Task: estimate the r2SCAN result for a random alloy of In0.75Rh0.25N in P63mc.
Answer: average first-neighbour In–N interatomic distance 2.18 Å and average first-neighbour Rh–N interatomic distance 2.02 Å

Task: estimate the r2SCAN+rVV10 result for a configurationally random alloy of Mo0.95Zr0.05S2 in No. 160.
Answer: average first-neighbour Mo–S interatomic distance 2.40 Å and average first-neighbour Zr–S interatomic distance 2.52 Å

Q: What does r2SCAN give for a random alloy of Ba2LaNb0.5Bi0.5O6 in C2/m?
A: The average first-neighbour Nb–O interatomic distance is 2.01 Å and the average first-neighbour Bi–O interatomic distance is 2.10 Å.

Task: estimate the r2SCAN result for a random alloy of Hf0.25Zr0.75O2 in Pbca.
Answer: average first-neighbour Hf–O interatomic distance 2.15 Å and average first-neighbour Zr–O interatomic distance 2.16 Å